| formula | space group | case | theory | remark | change in net magnetisation [μB] |
|---|---|---|---|---|---|
| Mo2Ba5O10 | Cc | neutral oxygen vacancy, Wyckoff position 4a at (0.43, 0.43, 0.36), O-rich limit | r2SCAN+U | - | 0.0 |
| TiMnSr4O8 | Cmmm | neutral oxygen vacancy, oxygen-rich growth conditions, 8o position at (0.25, 0, 0.25) | r2SCAN+U | - | 2 |
| IrMnSrO6 | P312 | neutral strontium vacancy, strontium-rich environment | r2SCAN+U | - | 0.0 |
| BaO3 | Aea2 | neutral oxygen vacancy, Wyckoff position 4a at (0, 0, 0.47), O-rich limit | r2SCAN meta-GGA | - | 0.0 |
| NASICON-type NaHf2As3O12 | - | neutral hafnium vacancy, hafnium-rich environment | r2SCAN meta-GGA | - | 0.0 |
| In2GeS | I-42d | neutral sulfur vacancy, sulfur-rich environment | r2SCAN+rVV10 | - | 0.0 |
| ZnAg2SiO4 | Pc | neutral silicon vacancy, silicon-rich environment | r2SCAN meta-GGA | - | 0.0 |
| TeSe2 | C2 | neutral tellurium vacancy, tellurium-rich environment | r2SCAN+rVV10 | ends as Se on Te's site beside a vacancy of Se | 0.0 |
| GeAs4Se8 | F-43m | neutral germanium vacancy, germanium-rich environment | r2SCAN+rVV10 | - | 0.0 |